| Crystal | Symmetry | Theory | Result |
|---|---|---|---|
| Sc2MgAl5 | Amm2, No. 38 | r2SCAN meta-GGA | magnesium electric field gradient (V_zz) -0.58 ×10²¹ V/m²; asymmetry parameter η of the Mg EFG tensor 0.42; Mg quadrupolar coupling magnitude 2.80 MHz; highest zero-field quadrupole resonance frequency of the Mg nuclei 0.815 MHz |
| Hf2ZrNi2AuZn3 | Amm2, No. 38 | r2SCAN meta-GGA | zirconium electric field gradient (V_zz) 2.89 ×10²¹ V/m²; asymmetry parameter η of the Zr EFG tensor 0.24 |
| Cu2CdI2Br2 | P2, No. 3 | r2SCAN+rVV10 | bromine electric field gradient (V_zz) -18.5 ×10²¹ V/m²; asymmetry parameter η of the Br EFG tensor 0.52; Br quadrupolar coupling magnitude 138 MHz; highest zero-field quadrupole resonance frequency of the Br nuclei 72.0 MHz |
| SrHfBr6 | C2/m, No. 12 | r2SCAN+rVV10 | strontium electric field gradient (V_zz) -3.97 ×10²¹ V/m²; asymmetry parameter η of the Sr EFG tensor 0.07; Sr quadrupolar coupling magnitude 29.3 MHz; highest zero-field quadrupole resonance frequency of the Sr nuclei 4.87 MHz; hafnium electric field gradient (V_zz) 1.64 ×10²¹ V/m²; asymmetry parameter η of the Hf EFG tensor 0.58 |
| Rb2NbSe3 | P-1 | r2SCAN+rVV10 | niobium electric field gradient (V_zz) -9.22 ×10²¹ V/m²; asymmetry parameter η of the Nb EFG tensor 0.74; Nb quadrupolar coupling magnitude 71.4 MHz; highest zero-field quadrupole resonance frequency of the Nb nuclei 11.3 MHz |
| Zn3Ga2(SeO3)6 | P21/c | r2SCAN meta-GGA | gallium electric field gradient (V_zz) 3.81 ×10²¹ V/m²; asymmetry parameter η of the Ga EFG tensor 0.24; Ga quadrupolar coupling magnitude 15.7 MHz; highest zero-field quadrupole resonance frequency of the Ga nuclei 7.95 MHz |
| ZrMoO4 | I41/amd, No. 141 | r2SCAN+U | zirconium electric field gradient (V_zz) 1.42 ×10²¹ V/m²; asymmetry parameter η of the Zr EFG tensor 0.00; Zr quadrupolar coupling magnitude 6.04 MHz; highest zero-field quadrupole resonance frequency of the Zr nuclei 1.81 MHz; molybdenum electric field gradient (V_zz) -1.70 ×10²¹ V/m²; asymmetry parameter η of the Mo EFG tensor 0.00 |
| RbSrBiBr6 | P-31c, No. 163 | r2SCAN+rVV10 | rubidium electric field gradient (V_zz) 0.50 ×10²¹ V/m²; asymmetry parameter η of the Rb EFG tensor 0.00; Rb quadrupolar coupling magnitude 1.63 MHz; highest zero-field quadrupole resonance frequency of the Rb nuclei 0.813 MHz; strontium electric field gradient (V_zz) 1.29 ×10²¹ V/m²; asymmetry parameter η of the Sr EFG tensor 0.00 |
| Mg2TeI2 | R-3m, No. 166 | r2SCAN+rVV10 | magnesium electric field gradient (V_zz) -0.016 ×10²¹ V/m²; asymmetry parameter η of the Mg EFG tensor 0.00; Mg quadrupolar coupling magnitude 0.076 MHz; highest zero-field quadrupole resonance frequency of the Mg nuclei 0.023 MHz; tellurium electric field gradient (V_zz) -0.37 ×10²¹ V/m²; asymmetry parameter η of the Te EFG tensor 0.00 |
| NiPtGa | Pnma, No. 62 | r2SCAN meta-GGA | nickel electric field gradient (V_zz) 1.30 ×10²¹ V/m²; asymmetry parameter η of the Ni EFG tensor 0.73; Ni quadrupolar coupling magnitude 5.07 MHz; highest zero-field quadrupole resonance frequency of the Ni nuclei 2.75 MHz; gallium electric field gradient (V_zz) 4.30 ×10²¹ V/m²; asymmetry parameter η of the Ga EFG tensor 0.14 |
| ramanite-(Cs) (CsB5O6(OH)4·2H2O) | - | r2SCAN+rVV10 | cesium electric field gradient (V_zz) -7.56 ×10²¹ V/m²; asymmetry parameter η of the Cs EFG tensor 0.62; Cs quadrupolar coupling magnitude 0.627 MHz; highest zero-field quadrupole resonance frequency of the Cs nuclei 0.129 MHz |
| Ba3Sr4(BO3)3F5 | P63mc, No. 186 | r2SCAN meta-GGA | barium electric field gradient (V_zz) 9.34 ×10²¹ V/m²; asymmetry parameter η of the Ba EFG tensor 0.13; Ba quadrupolar coupling magnitude 53.3 MHz; highest zero-field quadrupole resonance frequency of the Ba nuclei 26.7 MHz; boron electric field gradient (V_zz) 2.59 ×10²¹ V/m²; asymmetry parameter η of the B EFG tensor 0.03 |
| FeRhIr | P3m1 | r2SCAN meta-GGA | iron electric field gradient (V_zz) -3.21 ×10²¹ V/m²; asymmetry parameter η of the Fe EFG tensor 0.00; rhodium electric field gradient (V_zz) -3.31 ×10²¹ V/m²; asymmetry parameter η of the Rh EFG tensor 0.00 |
| FrOH·H2O | Amm2, No. 38 | r2SCAN meta-GGA | francium electric field gradient (V_zz) -3.38 ×10²¹ V/m²; asymmetry parameter η of the Fr EFG tensor 0.83 |
| SrYGa4 | I-4m2, No. 119 | r2SCAN meta-GGA | strontium electric field gradient (V_zz) -0.69 ×10²¹ V/m²; asymmetry parameter η of the Sr EFG tensor 0.00; Sr quadrupolar coupling magnitude 5.08 MHz; highest zero-field quadrupole resonance frequency of the Sr nuclei 0.847 MHz; yttrium electric field gradient (V_zz) -1.40 ×10²¹ V/m²; asymmetry parameter η of the Y EFG tensor 0.00 |
| PbReO4Cl | Pmn21, No. 31 | r2SCAN meta-GGA | lead electric field gradient (V_zz) -10.7 ×10²¹ V/m²; asymmetry parameter η of the Pb EFG tensor 0.77; rhenium electric field gradient (V_zz) 15.0 ×10²¹ V/m²; asymmetry parameter η of the Re EFG tensor 0.27; Re quadrupolar coupling magnitude 704 MHz; highest zero-field quadrupole resonance frequency of the Re nuclei 208 MHz |
| Ti4TaNi5Sn5 | R3m, No. 160 | r2SCAN meta-GGA | tantalum electric field gradient (V_zz) -3.69 ×10²¹ V/m²; asymmetry parameter η of the Ta EFG tensor 0.00; Ta quadrupolar coupling magnitude 283 MHz; highest zero-field quadrupole resonance frequency of the Ta nuclei 60.6 MHz |
| Au3Si | Pmmn, No. 59 | r2SCAN meta-GGA | silicon electric field gradient (V_zz) 1.66 ×10²¹ V/m²; asymmetry parameter η of the Si EFG tensor 0.96 |
| CaLaPt2Ga2 | P-3m1, No. 164 | r2SCAN meta-GGA | calcium electric field gradient (V_zz) -1.20 ×10²¹ V/m²; asymmetry parameter η of the Ca EFG tensor 0.00; Ca quadrupolar coupling magnitude 1.19 MHz; highest zero-field quadrupole resonance frequency of the Ca nuclei 0.254 MHz; lanthanum electric field gradient (V_zz) -9.18 ×10²¹ V/m²; asymmetry parameter η of the La EFG tensor 0.00 |
| Zr6CuAg | I4/mmm, No. 139 | r2SCAN meta-GGA | copper electric field gradient (V_zz) -3.14 ×10²¹ V/m²; asymmetry parameter η of the Cu EFG tensor 0.00; Cu quadrupolar coupling magnitude 16.7 MHz; highest zero-field quadrupole resonance frequency of the Cu nuclei 8.34 MHz; silver electric field gradient (V_zz) -4.17 ×10²¹ V/m²; asymmetry parameter η of the Ag EFG tensor 0.00 |
| NaTlGe2Cl6 | C2/c | r2SCAN+rVV10 | germanium electric field gradient (V_zz) -10.2 ×10²¹ V/m²; asymmetry parameter η of the Ge EFG tensor 0.29; Ge quadrupolar coupling magnitude 48.2 MHz; highest zero-field quadrupole resonance frequency of the Ge nuclei 7.98 MHz |
| CsTlPuCl6 | Cc, No. 9 | r2SCAN+U | cesium electric field gradient (V_zz) -0.40 ×10²¹ V/m²; asymmetry parameter η of the Cs EFG tensor 0.79; Cs quadrupolar coupling magnitude 0.033 MHz; highest zero-field quadrupole resonance frequency of the Cs nuclei 0.007 MHz; thallium electric field gradient (V_zz) 3.19 ×10²¹ V/m²; asymmetry parameter η of the Tl EFG tensor 0.59 |
| YTiTaO6 | P21/c, No. 14 | r2SCAN meta-GGA | yttrium electric field gradient (V_zz) -4.01 ×10²¹ V/m²; asymmetry parameter η of the Y EFG tensor 0.50; titanium electric field gradient (V_zz) -3.45 ×10²¹ V/m²; asymmetry parameter η of the Ti EFG tensor 0.20; Ti quadrupolar coupling magnitude 20.6 MHz; highest zero-field quadrupole resonance frequency of the Ti nuclei 4.40 MHz |
| NaAgSn2I6 | R3, No. 146 | r2SCAN+rVV10 | sodium electric field gradient (V_zz) 0.021 ×10²¹ V/m²; asymmetry parameter η of the Na EFG tensor 0.00; Na quadrupolar coupling magnitude 0.052 MHz; highest zero-field quadrupole resonance frequency of the Na nuclei 0.026 MHz; silver electric field gradient (V_zz) -0.09 ×10²¹ V/m²; asymmetry parameter η of the Ag EFG tensor 0.00 |